According to DFT (PBEsol), ordered Cd0.5Hg0.5Te [#156] has a frequency of the lowest Γ-point optical mode (negative values denote imaginary frequencies) of 22.14 cm-1.

According to DFT (r2SCAN), Mo3NbN4 [#187] has a frequency of the lowest Γ-point optical mode (negative values denote imaginary frequencies) of 129.9 cm-1.